{"formula": "La4Ni", "sg": "I4/m, tetragonal", "xc": "r²SCAN", "permittivity at 633 nm (ε1)": -7.7, "permittivity at 633 nm (ε2)": 25}
{"formula": "Mg5Pd2Ag", "sg": "Pbam, orthorhombic", "xc": "r²SCAN", "permittivity at 633 nm (ε1)": -15, "permittivity at 633 nm (ε2)": 14}
{"formula": "YbHgPb", "sg": "P63/mmc, hexagonal", "xc": "r²SCAN", "permittivity at 633 nm (ε1)": -8.6, "permittivity at 633 nm (ε2)": 18}
{"formula": "PdCuZn3", "sg": "Pnma, orthorhombic", "xc": "r²SCAN", "permittivity at 633 nm (ε1)": -14, "permittivity at 633 nm (ε2)": 5.7}
{"formula": "CaIrGa", "sg": "Imma", "xc": "r²SCAN", "permittivity at 633 nm (ε1)": -4.3, "permittivity at 633 nm (ε2)": 13}
{"formula": "Hf5Fe3", "sg": "P4/mmm, tetragonal", "xc": "r²SCAN", "permittivity at 633 nm (ε1)": -0.05, "permittivity at 633 nm (ε2)": 22}
{"formula": "Ta2Mn3Si", "sg": "P63/mmc, hexagonal", "xc": "r²SCAN", "permittivity at 633 nm (ε1)": 1.8, "permittivity at 633 nm (ε2)": 29}
{"formula": "Hf3Ir5", "sg": "Cmmm, orthorhombic", "xc": "r²SCAN", "permittivity at 633 nm (ε1)": 7.7, "permittivity at 633 nm (ε2)": 25}
{"formula": "LaPdAl3", "sg": "Pnma, orthorhombic", "xc": "r²SCAN", "permittivity at 633 nm (ε1)": 0.03, "permittivity at 633 nm (ε2)": 21}
{"formula": "Ni4AlSi", "sg": "C2/m", "xc": "r²SCAN", "permittivity at 633 nm (ε1)": -5.3, "permittivity at 633 nm (ε2)": 11}
{"formula": "Fe3Pt", "sg": "I4/mmm", "xc": "r²SCAN", "permittivity at 633 nm (ε1)": -7.6, "permittivity at 633 nm (ε2)": 25}
{"formula": "NiP4", "sg": "C2/m, monoclinic", "xc": "r²SCAN", "permittivity at 633 nm (ε1)": -0.61, "permittivity at 633 nm (ε2)": 12}